Computed values

Within r2SCAN, KNaSnTe$_{5}$ (I4/mcm) is found to have a magnetic moment per atom of 0.00 μB per atom.
Pd$_{4}$InSb$_{3}$ (Imm2) was studied in r2SCAN+rVV10, where its magnetic moment per atom equals 0.00 μB per atom.